Calculated properties

compound & symmetry & case & functional & E$_{vac}$ − E$_{F}$ [eV] \\
\hline
Pd$_{8}$GaSn$_{2}$ (102) & P4/mmm, no. 123 & - & r2SCAN meta-GGA & 4.5 \\
beta1-NiZn (201) & P4/mmm, no. 123 & spin-unpolarized & r2SCAN meta-GGA & 4.4 \\
Ba$_{3}$YMnS$_{6}$ (10$\bar{1}$1) & R$\bar{3}$c, no. 167 & Ba-terminated, with S beneath & r²SCAN+rVV10 & 4.0 \\
TiGeSi (010) & Cmcm, no. 63 & - & r2SCAN meta-GGA & 4.2 \\
La2NiRhGe4 & Amm2 & (100) surface, ending in LaRhGe2 over LaNiGe2 & r2SCAN meta-GGA & 3.8 \\
Sc$_{5}$NiZn$_{4}$ (001) & P4/mmm, no. 123 & Zn-terminated, with Sc, Zn, Sc, Zn, Sc and Zn beneath & r2SCAN meta-GGA & 4.2 \\
Cu$_{2}$Sn (0001) & P6$_{3}$/mmc, no. 194 & - & r²SCAN+rVV10 & 4.3 \\
HfAu$_{4}$Ga (100) & Cmmm, no. 65 & 4.9 Å thick film & DFT (PBEsol) & 4.8 \\
Rb$_{2}$NaP (10$\bar{1}$0) & P6$_{3}$/mmc, no. 194 & 18.2 Å thick film & DFT (PBEsol) & 2.2 \\
Ti$_{3}$As (001) & P4$_{2}$/n, no. 86 & terminated by Ti (out of TiAs), with As (out of TiAs) and Ti beneath & r2SCAN meta-GGA & 3.9 \\
Ti$_{2}$Al (10$\bar{1}$0) & P6$_{3}$/mmc, no. 194 & 3.9 Å thick film & DFT (PBEsol) & 4.1 \\
Y$_{2}$RhSi$_{2}$ (20$\bar{1}$) & C2/m, no. 12 & Y-terminated, with YSi beneath & r2SCAN meta-GGA & 2.8 \\
Cu$_{2}$InSn (001) & Pmmn, no. 59 & 14.2 Å thick film & DFT (PBEsol) & 4.0 \\
LuIr$_{3}$B$_{2}$ (0001) & P6/mmm, no. 191 & terminated by a half layer of Ir, with LuB$_{2}$ beneath & r2SCAN meta-GGA & 4.4 \\
PrNi$_{4}$Cd (311) & F$\bar{4}$3m, no. 216 & Cd-terminated, with 3 Ni beneath & r2SCAN meta-GGA & 3.7 \\
Y3Rh3Ga8 & Immm & (011) surface, ending in Ga over Y & r2SCAN meta-GGA & 4.2 \\
SnP$_{3}$ (10$\bar{1}$1) & R$\bar{3}$m, no. 166 & SnP-terminated, with 2 P beneath & r2SCAN meta-GGA & 4.7 \\
Co$_{2}$GeAs (101) & P2$_{1}$/c, no. 14 & spin-unpolarized & r2SCAN meta-GGA & 5.0 \\
Zr$_{4}$CO (100) & P2/m, no. 10 & terminated by 2 Zr, with CO beneath & r2SCAN meta-GGA & 4.3 \\
ReB2-type WB$_{2}$ (10$\bar{1}$0) & - & WB$_{2}$-terminated, with WB$_{2}$ beneath & r2SCAN meta-GGA & 4.3 \\
Sr$_{2}$Pt$_{3}$In$_{4}$ (10$\bar{1}$0) & P$\bar{6}$2m, no. 189 & - & r2SCAN meta-GGA & 3.2 \\
La3Rh2PtSn3 & P-62m & (10-10) surface, 12.9 Å film & r2SCAN meta-GGA & 2.6 \\
La$_{2}$NiBi (100) & Pnma, no. 62 & Ni-terminated, with La beneath & r²SCAN+rVV10 & 2.4 \\
Nb$_{4}$SiC$_{3}$ MAX phase (10$\bar{1}$2) & - & - & r2SCAN meta-GGA & 3.6 \\